Simulation summary

1. V<sub>2</sub>Fe (P-3m1), fixed V<sub>2</sub>Ru cell: DFT-PBEsol lowest optical phonon at the zone centre (negative if imaginary) 185.4 cm⁻¹